Compound; Space group; System; Method; Remark; Result; observed
WMoSn; I4/mmm; at 4.5 GPa; r2SCAN; -; mean density of states in a window of roughly ±0.2 eV centred on E_F 0.274 states/eV per atom; -
Zr₆C₂N; P4₂/mnm; -; r2SCAN; -; "Zr 4d electron count per atom (filled states) 2.9; band center ε_4d − E_F of occupied Zr states -1.92 eV; C 2p electron count per atom (filled states) 3.3; band center ε_2p − E_F of occupied C states -3.00 eV; N 2p electron count per atom (filled states) 4.1; band center ε_2p − E_F of occupied N states -4.60 eV"; -
Ru₂O₅; C2/m; at 300 K; r2SCAN; -; "third-order force as a percentage of the second-order force for classical thermal displacements 15; percent 4-phonon contribution to τ⁻¹ of heat-carrying phonons 5; off-diagonal contribution to lattice thermal conductivity in percent 1"; -
Te_Si substitutional impurity at the NiSi₂(001)∥Si(001) interface; -; 0.84×10¹⁴ per cm²; r2SCAN; "an idealized interface; this method failed its lab check"; "solute segregation energy ΔE_seg referenced to a bulk-like site in Si -0.51 eV; interface segregation energy with respect to a bulk-like site in NiSi₂ -1.21 eV"; -
CsVF6; R-3m; -; r2SCAN; -; volume per atom 17.6 Å3/atom; -
HfTa₃N₆(1 0 1̄) surface; P2₁/m; -; r2SCAN; -; surface energy σ 1.47 J/m^2; -
Ba2PmPaS6; P21/c; -; r2SCAN+rVV10; 4f levels left out; "hull distance 0.0 meV atom⁻¹; theoretical density 4.95 g/cm³"; -
CoNiZrSi₂; F222; -; PET-OMat-S (machine-learned potential); -; volume per atom 13.7 Å3/atom; -
BiSb₅; Cc; antimony-121 Mössbauer spectra; r2SCAN+rVV10; -; mean isomer shift δ with respect to InSb -2.56 mm/s; -
Nb₂PtAu; Cmmm; -; r2SCAN; -; electronic DOS at the Fermi energy 0.54 per eV per atom; -
Ba2GeO4; Fddd; -; r2SCAN; -; formation energy from the elements -2.66 eV atom⁻¹; -
CoNi₂Ga; P4/mmm; -; PET-OMat-S (machine-learned potential); -; lowest Γ-point phonon frequency excluding acoustic modes (imaginary reported as negative) 159.9 cm⁻¹; -
B-tantalum pentoxide; C2/c; Al interstitial defect (Alᵢ); r2SCAN with HSE06 band edges; further charges may be stable; "ZPL energy for hole capture by the +2 charge state 3.99 eV; d_FC (hole capture, initial charge state +2) 0.82 eV; average phonon energy ⟨ħω⟩ for hole trapping at a defect of charge +2 83 meV; lower-bound Huang-Rhys factor for capture of a hole by the defect with charge +2 9.9; classical activation barrier to radiationless hole capture at a centre of charge +2 3.06 eV; emission peak energy for radiative hole capture in charge state +2 3.17 eV"; -
hexagonal Pt₂B(101̄0) grown on monoclinic ScAl₃N₄(010) [wurtzite (11-20)]; -; -; r2SCAN+rVV10; -; "minimum atom–atom distance between film and substrate 1.43 Å; interface dipole 2.14 eV"; -
Sc3Pt3Zn2; P63/mcm; -; r2SCAN; -; "volume-normalized absorption cross section of a small nanosphere in water (400–700 nm) 20 μm²/μm³; volume-normalized absorption cross section of a small nanosphere in water (700–1350 nm) 3.7 μm²/μm³"; -
Zn₂Sc₃In₅Sn₂O₁₈(011̄2) surface; P3; -; r2SCAN; -; surface energy σ 1.35 J/m^2; -
HgF₂ (mercuric fluoride); Fm3̄m; -; revTPSS; -; lattice parameter along the a axis 5.569 Å; a = 5.54 Å (fluorite type)
ScAu/AlGaN₂(0001) Schottky junction; -; -; r2SCAN with HSE06 band edges; this method failed its lab check; "n-type barrier height 1.29 eV; p-type barrier height 2.90 eV"; -
Ba2MnO3; Immm; on the lattice of Sr2MnO3; PBEsol; -; lowest Γ-point phonon frequency excluding acoustic modes (imaginary reported as negative) 105.0 cm⁻¹; -
Tl2CdSiTe4; I-42m; temperature: 600, bands: hse06, carriers: electrons, doping: 19; r2SCAN's bands fitted to HSE06's (with spin-orbit coupling); -; HSE06+SOC band gap of the bands used 0.94 eV; -
Ca₅Cr₃O₁₂Cl; P6₃; -; HSE06; -; theoretical band gap E_g 2.38 eV; -
FePt₄Au; P4/mmm; -; r2SCAN; -; mean imaginary part of the interband dielectric function from 800 to 2500 nm 47; -
Co₂PdFe₄; I4mm; +0.8% biaxial strain in the (110) plane; EAM (force field); -; volume per atom 12.0 Å3/atom; -
In₄Ni₄BiSb₃; P4̄3m; -; MACE-MPA-0 (machine-learned potential); without LO-TO splitting; top zone-centre optical mode 166 cm⁻¹; -
FeCr₂S₄ (iron chromium sulfide); C2/m; -; r2SCAN; -; "theoretical density 4.06 g/cm³; formation energy ΔE_cp relative to the most competing phases 30 meV atom⁻¹; cohesive energy 4.25 eV atom⁻¹"; FeCr2S4 (daubreelite, spinel, Fd-3m): density 3.81 g/cm³
Na2PtSe2; Cmc21; interstitial Pt, in the growth that favours it most; r2SCAN with HSE06 band edges; further charges may be stable; formation energy with the Fermi level at midgap 1.48 eV; -
SnGeSi₅C; I4̄; -; LDA; -; electron effective mass 0.25 m₀; -
Li(110)/Zr-terminated SrZrO₃(101) interface; -; -; r2SCAN+rVV10; -; interfacial spacing d 1.63 Å; -
Fm-3m KF(100) on I-42d AgInSe2(101); -; -; r2SCAN+rVV10; -; "work of separation W_sep 0.214 J/m^2; minimum atom–atom distance between film and substrate 2.39 Å; interface dipole -1.14 eV"; -
WMoSe₄; P3̄m1; at 300 K; r2SCAN+rVV10; -; "median MFP of heat-carrying phonons 140 nm; median phonon group velocity (heat-carrying modes) 2.7 km s⁻¹; median τ of heat-carrying phonons 44 ps"; -
SnPbTi₂O₆; P4mm; -; LDA; doubtful: it relaxed to a cell whose proportions differ from the given one's by over 8%; formation energy from the elements -2.68 eV atom⁻¹; -
SrLaAuTe₂S; Cmcm; -; r2SCAN + spin-orbit coupling; -; "valence-band spin splitting 0.00 meV; valence-band linear Rashba/Dresselhaus spin-splitting coefficient 0.00 eV Å; spin splitting Δ_CB 0.00 meV; coefficient α of the linear-in-k spin splitting in the conduction band 0.00 eV Å"; -